HSE06 predicts that a vacancy on the Ag sublattice in Ag2CdO4 in #88 has a (3+/2+) CTL above the VBM of 0.21 eV, a (3+/2+) CTL below the CBM of 1.94 eV, a (0/-) CTL above the VBM of 2.04 eV and a (0/-) CTL below the CBM of 0.11 eV.